First-principles data

r2SCAN meta-GGA predicts that ZnSi2As2 (P2221) has a cell volume of 220.3 Å³ and a number of atoms in the cell of 10. r2SCAN meta-GGA gives Nb6AlAu (Pm-3) a unit cell volume of 140.7 Å³ and a number of atoms in the cell of 8. r2SCAN+rVV10 predicts that InNa2RbBr4 (P2/m) has a cell volume V (Z = 1) of 249.4 Å³ and a volume per atom of 31.18 Å³. HSE06 hybrid DFT gives ZnTlRbSiTe4 (I222) a volume of the unit cell of 527.2 Å³, a number of formula units Z of 2 and a volume per atom of 32.95 Å³. r2SCAN+rVV10 predicts that MgLa3O (Pm-3m) has a conventional cell volume of 132.6 Å³ and a number of formula units Z of 1. r2SCAN meta-GGA predicts that sphalerite-type copper monofluoride has a unit-cell volume of 109.6 Å³ and a number of formula units Z of 4. rev-vdW-DF2 predicts that boron monophosphide (BP) (P63/mmc) has a cell volume of 63.37 Å³ and a number of atoms in the cell of 4. r2SCAN meta-GGA predicts that RuY3N (Cmcm) has a unit cell volume of 402.2 Å³ and a number of atoms in the cell of 20.